Calculated properties

formula  space group  method  result
CsKC4N6  C2/c  r²SCAN  electron effective mass for density of states calculations 0.70 m₀; Nc at 300 K 1.5e+19 cm⁻³; energy difference between the first and second conduction bands 0.45 eV; valence-band density-of-states effective mass 19 m₀; VB effective density of states at 300 K 2.1e+21 cm⁻³; VB1–VB2 splitting 0.00 eV
K₂BiF₅  Pnma  r²SCAN  electron effective mass for density of states calculations 1.2 m₀; Nc at 300 K 3.4e+19 cm⁻³; energy difference between the first and second conduction bands 0.61 eV; effective mass (holes) 7.5 m₀; valence-band density-of-states effective mass 7.4 m₀; VB effective density of states at 300 K 5.1e+20 cm⁻³